Simulation summary

delta′-LiAl3 (Pm-3m) by PBEsol => elastic constant C44 42.18 GPa, Poisson's ratio (Hill average) 0.234, longitudinal speed of sound in a polycrystal 7.414 km/s, transverse speed of sound in a polycrystal 4.369 km/s, elastic Debye temperature 571.6 K
Zr$_2$YS$_4$ (C2/m, no. 12) by r2SCAN => least plasma energy over polarisations 2.77 eV, share of sunlight that a flat surface absorbs 50 %, transmittance of daylight through a film 200 nm thick 0.0 %
RbNaCu2O4 (P21/m) by r²SCAN+rVV10 => density 3.99 g/cm³, energy above competing phases 22 meV/atom, cohesive energy 3.85 eV/atom
PdMnCl$_6$ (R$\bar{3}$, no. 148) by r²SCAN+U+rVV10 => net moment 0.0 μB per atom
RuS2 (P42/mnm) by PBEsol => density of states within about 0.2 eV of the Fermi level 0.364 states/eV per atom
LaCI (C2/m) by vdW-DF-cx => exfoliation energy 14.6 meV/Å²
FeRb$_3$F$_6$ (Fm$\bar{3}$m, no. 225) by r²SCAN+U => volume 19 Å³ per atom
TiNa$_2$O$_3$ (C2/c, no. 15) by r²SCAN, of the electrons alone, at long wavelengths => refractive index 1.749, birefringence 0.259
IrFe$_2$Si (F$\bar{4}$3m, no. 216) by r2SCAN => density 11.31 g/cm³, cohesive energy 5.65 eV/atom, states at Fermi level 0.41 per eV per atom
SnGeO$_3$ (C2/m, no. 12) by r2SCAN => mean electron mass 0.78 electron masses
W$_7$Ta (Im$\bar{3}$m, no. 229) by r2SCAN => lowest optical phonon at the zone centre (negative if imaginary) 139.4 cm⁻¹, electrons' mean free path at 300 K 24.53 nm
IrLaSi$_3$ (I4mm, no. 107) by PBEsol => density of states within about 0.2 eV of the Fermi level 0.324 states/eV per atom, Drude plasma energy (mean over directions) 3.946 eV, Drude plasma energy (in the basal plane) 3.988 eV, Drude plasma energy (along c) 3.861 eV, resistivity times mean free path, ρλ (mean over directions) 18.91 10⁻¹⁶ Ω m², resistivity times mean free path, ρλ (in the basal plane) 18.90 10⁻¹⁶ Ω m²
CuPtBa$_2$P$_2$ (P$\bar{6}$m2, no. 187) by r²SCAN+rVV10, from the optical spectrum => plasma energy of the free electrons 3.38 eV
USn3 (Pm-3m) by r2SCAN => density 9.67 g/cm³, energy above competing phases -12 meV/atom, cohesive energy 4.06 eV/atom, states at Fermi level 0.75 per eV per atom [experiment: density = 10 g/cm³ (X-ray diffraction)]
HgLi$_8$ (P$\bar{3}$1m, no. 162) by r2SCAN => width of the hyperbolic range of photon energy 0.00 eV, chroma C* 11, lightness L* 95, redness a* -4, yellowness b* 11, least plasma energy over polarisations 5.05 eV
CaF2-type cobalt disilicide by WC => density of states within about 0.2 eV of the Fermi level 0.336 states/eV per atom, mean Fermi velocity 7.604 10⁵ m/s